First-principles data

At the HSE06+D3 level, γ-palladium(II) chloride (space group P2$_1$/c) shows a calculated E$_g$ of 2.12 eV.